DFT results

rhombohedral Mn$_{3}$Hf$_{2}$SiH$_{3}$ [R3m] (element: Si, hole: whole) was studied in r2SCAN, with a whole hole (remark: may be 1 to 2 eV off in a magnet with no gap), where its Si K-edge energy at the first inflection point (full core hole) equals 1839.5 eV, its full-core-hole first-peak position in Si 1s XAS equals 1845.4 eV and its Si K-edge XAS energy at maximum intensity, E$_{max}$ (FCH) equals 1845.4 eV.